compound & space group & method & result \\
\hline
zinc-blende ZnS & F-43m & Stillinger-Weber (force field) & volume of the unit cell (8 atoms) 158.0 Å³ \\
Y$_{2}$Cu$_{2}$Cd & #65 & DFT-r2SCAN & cell volume 212.4 Å³; number of formula units Z 2 \\